With r2SCAN+SOC, we obtain for stannite Cu$_{2}$CdSnS$_{4}$ in I$\bar{4}$2m, No. 121 a spin-orbit split-off energy of 0.058 eV, a VB spin splitting of 1 meV, a spin-splitting coefficient α$_{VB}$ of 0.13 eV Å, a CB spin splitting of 1 meV and a linear spin-splitting coefficient of the conduction band of 0.23 eV Å. With r2SCAN+SOC, we obtain for MgSiAsP in I2$_{1}$2$_{1}$2$_{1}$, No. 24 a spin-orbit split-off energy of 0.18 eV, a VB spin splitting of 0.00 meV, a spin-splitting coefficient α$_{VB}$ of 0.15 eV Å and a CB spin splitting of 0.00 meV. With r2SCAN+SOC, we obtain for Ti$_{2}$Ru$_{3}$Sb$_{2}$ in R3m, No. 160 a spin-orbit split-off energy of 0.099 eV, a VB spin splitting of 3 meV, a spin-splitting coefficient α$_{VB}$ of 0.11 eV Å and a CB spin splitting of 0.00 meV. Calculations on vacancy-ordered double perovskite Rb$_{2}$PdBr$_{6}$ in Fm$\bar{3}$m, No. 225 with r2SCAN+SOC yield a spin-orbit split-off energy of 0.28 eV, a VB spin splitting of 0.00 meV, a spin-splitting coefficient α$_{VB}$ of 0.00 eV Å, a CB spin splitting of 0.00 meV and a linear spin-splitting coefficient of the conduction band of 0.00 eV Å. Calculations on MgSc$_{2}$HfS$_{6}$ in R3, No. 146 with r2SCAN+SOC yield a spin-orbit split-off energy of 0.12 eV, a VB spin splitting of 0.00 meV, a spin-splitting coefficient α$_{VB}$ of 0.06 eV Å, a CB spin splitting of 8 meV and a linear spin-splitting coefficient of the conduction band of 0.08 eV Å. With r2SCAN+SOC, we obtain for CuZn$_{2}$AlSe$_{4}$ in I$\bar{4}$2m, No. 121 a spin-orbit split-off energy of 0.13 eV, a VB spin splitting of 5 meV, a spin-splitting coefficient α$_{VB}$ of 0.14 eV Å and a CB spin splitting of 0.00 meV. Calculations on K3OAt in Pm-3m with r2SCAN+SOC yield a spin-orbit split-off energy of 0.047 eV, a VB spin splitting of 0.00 meV, a spin-splitting coefficient α$_{VB}$ of 0.00 eV Å, a CB spin splitting of 0.00 meV and a linear spin-splitting coefficient of the conduction band of 0.00 eV Å. With r2SCAN+SOC, we obtain for defect chalcopyrite HgGa2Se4 in I-4 a spin-orbit split-off energy of 0.38 eV, a VB spin splitting of 0.00 meV, a spin-splitting coefficient α$_{VB}$ of 0.11 eV Å and a CB spin splitting of 0.00 meV. Calculations on Sr8As5I in I-4 with r2SCAN+SOC yield a spin-orbit split-off energy of 0.25 eV, a VB spin splitting of 0.00 meV and a CB spin splitting of 0.00 meV. Calculations on Mg2CdSeS2 in Cmc21 with r2SCAN+SOC yield a spin-orbit split-off energy of 0.20 eV, a VB spin splitting of 1 meV, a spin-splitting coefficient α$_{VB}$ of 0.10 eV Å and a CB spin splitting of 0.00 meV. With r2SCAN+SOC, we obtain for Na$_{4}$LiCl$_{5}$ in C2/m, No. 12 a spin-orbit split-off energy of 0.12 eV, a VB spin splitting of 0.00 meV, a spin-splitting coefficient α$_{VB}$ of 0.00 eV Å, a CB spin splitting of 0.00 meV and a linear spin-splitting coefficient of the conduction band of 0.00 eV Å. With r2SCAN+SOC, we obtain for defect chalcopyrite CdIn$_{2}$Se$_{4}$ in I$\bar{4}$, No. 82 a spin-orbit split-off energy of 0.36 eV, a VB spin splitting of 0.00 meV, a CB spin splitting of 0.00 meV and a linear spin-splitting coefficient of the conduction band of 0.06 eV Å.